Ga3Li (Pm-3m) by PBEsol -> unit-cell volume 63.67 Å³, number of atoms in the cell 4, volume per atom 15.92 Å³